Calculated properties

HSE06 gives Mg3HgO4 (space group P4/nmm) a volume of 11.0 Å³/atom. r2SCAN gives Ag4InGa3 (space group Imm2) a volume of 18.7 Å³/atom. MACE-MPA-0 (machine-learned potential) predicts that La2IrO5 (space group I4/m) ((100) biaxial strain, ε = -1.6%) has a volume of 15.0 Å³/atom. HSE06 predicts that CoNiIr4 (space group P4/mmm) (remark: doubtful) has a volume of 13.5 Å³/atom. HSE12s predicts that Sr2CdAgIn2 (space group Cm) has a volume of 29.1 Å³/atom. r2SCAN+SOC gives Zr4CO3 (space group P2/m) a volume of 12.3 Å³/atom. r2SCAN predicts that Dy2PdGe6 (space group Cmce) has a volume of 19.7 Å³/atom. PBEsol gives In4GaP4Bi (space group Imm2) a volume of 26.4 Å³/atom. r2SCAN predicts that NaSc2F7 (space group Cmmm) has a volume of 13.6 Å³/atom. PBEsol predicts that InGaAlAs3 (space group P3m1) has a volume of 24.5 Å³/atom. r2SCAN predicts that Sr3Ca4 (space group Immm) has a volume of 48.6 Å³/atom. r2SCAN predicts that YRu3Ga2 (space group P6/mmm) has a volume of 17.0 Å³/atom.